First-principles data

When tetragonal Sc5Mg4Ag [P4/mmm] is calculated with DFT (r2SCAN) (remark: metallic, and in good metals electrons carry most of the heat), the K/μ is 1.78, the longitudinal wave speed c_L is 5.58 km/s, the shear wave velocity is 3.16 km/s, the mean sound velocity v_m is 3.52 km/s, the Θ_D is 371 K and the κ_ph,min is 0.83 W/m-K.
When orthorhombic Pd3Bi [Pmma] is calculated with DFT (r2SCAN) (remark: metallic, and in good metals electrons carry most of the heat), the K/μ is 4.56, the longitudinal wave speed c_L is 3.75 km/s, the shear wave velocity is 1.54 km/s, the mean sound velocity v_m is 1.75 km/s, the Θ_D is 201 K and the κ_ph,min is 0.57 W/m-K.
When monoclinic K2Y4Cu4Se9 [C2/m] is calculated with DFT (r2SCAN), the K/μ is 1.68, the longitudinal wave speed c_L is 4.19 km/s, the shear wave velocity is 2.42 km/s, the mean sound velocity v_m is 2.68 km/s, the Θ_D is 277 K and the κ_ph,min is 0.60 W/m-K.
When orthorhombic Ti2VO6 [Pnnm] is calculated with r2SCAN+U, the K/μ is 1.87, the longitudinal wave speed c_L is 8.18 km/s, the shear wave velocity is 4.57 km/s, the mean sound velocity v_m is 5.08 km/s, the Θ_D is 684 K and the κ_ph,min is 2.0 W/m-K.
When tetragonal MgCo2Al [P4/mmm] is calculated with DFT (r2SCAN) (remark: metallic, and in good metals electrons carry most of the heat), the K/μ is 1.10, the longitudinal wave speed c_L is 6.09 km/s, the shear wave velocity is 3.90 km/s, the mean sound velocity v_m is 4.29 km/s, the Θ_D is 543 K and the κ_ph,min is 1.4 W/m-K.
When hexagonal SrPd3AgAu [P-6m2] is calculated with DFT (r2SCAN) (remark: metallic, and in good metals electrons carry most of the heat), the K/μ is 2.38, the longitudinal wave speed c_L is 4.08 km/s, the shear wave velocity is 2.12 km/s, the mean sound velocity v_m is 2.37 km/s, the Θ_D is 261 K and the κ_ph,min is 0.64 W/m-K.
We ran DFT (r2SCAN) on trigonal TiV8W3 [P3m1] (remark: metallic, and in good metals electrons carry most of the heat) and found that its K/μ is 2.65, its longitudinal wave speed c_L is 5.87 km/s, its shear wave velocity is 2.94 km/s, its mean sound velocity v_m is 3.30 km/s, its Θ_D is 406 K and its κ_ph,min is 1.1 W/m-K.
When tetragonal Ca5AgAl2 [I4/mcm] is calculated with DFT (r2SCAN) (remark: metallic, and in good metals electrons carry most of the heat), the K/μ is 2.46, the longitudinal wave speed c_L is 4.27 km/s, the shear wave velocity is 2.19 km/s, the mean sound velocity v_m is 2.46 km/s, the Θ_D is 233 K and the κ_ph,min is 0.49 W/m-K.
When dolomite-type MgSn(BO3)2 is calculated with DFT (r2SCAN), the K/μ is 1.69, the longitudinal wave speed c_L is 7.80 km/s, the shear wave velocity is 4.49 km/s, the mean sound velocity v_m is 4.98 km/s, the Θ_D is 699 K and the κ_ph,min is 2.1 W/m-K.
When Sc8GeTe4Se3 [R-3m] is calculated with DFT (r2SCAN) (remark: metallic, and in good metals electrons carry most of the heat), the K/μ is 1.65, the longitudinal wave speed c_L is 5.05 km/s, the shear wave velocity is 2.92 km/s, the mean sound velocity v_m is 3.25 km/s, the Θ_D is 340 K and the κ_ph,min is 0.75 W/m-K.
We ran DFT (r2SCAN) on Sc2GeN [R-3m] (remark: metallic, and in good metals electrons carry most of the heat) and found that its K/μ is 1.59, its longitudinal wave speed c_L is 7.07 km/s, its shear wave velocity is 4.13 km/s, its mean sound velocity v_m is 4.58 km/s, its Θ_D is 549 K and its κ_ph,min is 1.4 W/m-K.
When orthorhombic Fe3Ni3Pd2 [Pmmm] is calculated with DFT (r2SCAN) (remark: metallic, and in good metals electrons carry most of the heat), the K/μ is 2.31, the longitudinal wave speed c_L is 5.63 km/s, the shear wave velocity is 2.95 km/s, the mean sound velocity v_m is 3.30 km/s, the Θ_D is 426 K and the κ_ph,min is 1.2 W/m-K.
When tetragonal K2PdH4 [I4/mmm] is calculated with DFT (r2SCAN), the K/μ is 1.95, the longitudinal wave speed c_L is 3.37 km/s, the shear wave velocity is 1.86 km/s, the mean sound velocity v_m is 2.08 km/s, the Θ_D is 234 K and the κ_ph,min is 0.56 W/m-K.
When orthorhombic HfZr2CoRh2Al3 [Amm2] is calculated with DFT (r2SCAN) (remark: metallic, and in good metals electrons carry most of the heat), the K/μ is 2.88, the longitudinal wave speed c_L is 5.40 km/s, the shear wave velocity is 2.63 km/s, the mean sound velocity v_m is 2.96 km/s, the Θ_D is 346 K and the κ_ph,min is 0.91 W/m-K.
We ran DFT (r2SCAN) on kröhnkite-type Na2Cd(SeO4)2·2H2O and found that its K/μ is 2.11, its longitudinal wave speed c_L is 4.20 km/s, its shear wave velocity is 2.26 km/s, its mean sound velocity v_m is 2.52 km/s, its Θ_D is 332 K and its κ_ph,min is 0.95 W/m-K.
We ran DFT (r2SCAN) on tetragonal BaYMn4P4 [P4/mmm] (remark: metallic, and in good metals electrons carry most of the heat) and found that its K/μ is 1.46, its longitudinal wave speed c_L is 4.81 km/s, its shear wave velocity is 2.88 km/s, its mean sound velocity v_m is 3.18 km/s, its Θ_D is 359 K and its κ_ph,min is 0.84 W/m-K.